r2SCAN+rVV10 run on Pt₃Se₈Ta in C2/m, #12, at 8 GPa finished: volume = 19.3 Å³ per atom
r2SCAN run on Ag₃Ca₄Ga in Pmm2, #25 finished: volume = 26.5 Å³ per atom
PET-MAD-S 1.6 (machine-learned potential) run on eta-Ti3N2 in R-3m finished: volume = 11.2 Å³ per atom
PET-OMat-S (machine-learned potential) run on AlCr₂N₃Y₆ in C2/m, #12 (remark: not the ground state) finished: volume = 20.0 Å³ per atom